Simulation summary

crystal, symmetry, theory, result
Pd₂NiGa, Fm3̄m, r2SCAN, convex hull distance ΔE_hull 105 meV atom⁻¹; E_coh 4.30 eV atom⁻¹; DOS at the Fermi level 0.61 per eV per atom; unrenormalised electronic heat capacity coefficient 5.76 mJ/(mol K²); mass density 10.53 g/cm^3
La₆CoRu₂, P2₁/c, r2SCAN, convex hull distance ΔE_hull 78 meV atom⁻¹; E_coh 4.71 eV atom⁻¹; DOS at the Fermi level 0.79 per eV per atom; unrenormalised electronic heat capacity coefficient 16.74 mJ/(mol K²); mass density 6.87 g/cm^3
EuSeO4, Cmcm, r2SCAN, convex hull distance ΔE_hull 119 meV atom⁻¹; E_coh 4.42 eV atom⁻¹; DOS at the Fermi level 0.24 per eV per atom; unrenormalised electronic heat capacity coefficient 3.42 mJ/(mol K²); mass density 5.02 g/cm^3
Ca₂PdCu₂, Immm, r2SCAN, convex hull distance ΔE_hull 34 meV atom⁻¹; E_coh 3.55 eV atom⁻¹; DOS at the Fermi level 0.43 per eV per atom; unrenormalised electronic heat capacity coefficient 5.05 mJ/(mol K²); mass density 5.20 g/cm^3
Ba₂Pt₄CuZn₃, P4̄m2, r2SCAN, convex hull distance ΔE_hull 80 meV atom⁻¹; E_coh 4.13 eV atom⁻¹; DOS at the Fermi level 0.25 per eV per atom; unrenormalised electronic heat capacity coefficient 6.0 mJ/(mol K²); mass density 10.79 g/cm^3; E_form (SOC) -0.583 eV atom⁻¹
Y₄RhSn₈, Pmm2, r2SCAN, convex hull distance ΔE_hull 34 meV atom⁻¹; E_coh 4.34 eV atom⁻¹; DOS at the Fermi level 0.42 per eV per atom; unrenormalised electronic heat capacity coefficient 13.0 mJ/(mol K²); mass density 7.07 g/cm^3; E_form (SOC) -0.645 eV atom⁻¹
BaFeSn₃, I4mm, r2SCAN, convex hull distance ΔE_hull 161 meV atom⁻¹; E_coh 3.55 eV atom⁻¹; DOS at the Fermi level 0.32 per eV per atom; unrenormalised electronic heat capacity coefficient 3.80 mJ/(mol K²); mass density 6.75 g/cm^3; E_form (SOC) -0.257 eV atom⁻¹
Mn₂AsO₆, P321, r²SCAN+U, convex hull distance ΔE_hull 16 meV atom⁻¹; DOS at the Fermi level 0.05 per eV per atom; unrenormalised electronic heat capacity coefficient 1.08 mJ/(mol K²); mass density 5.38 g/cm^3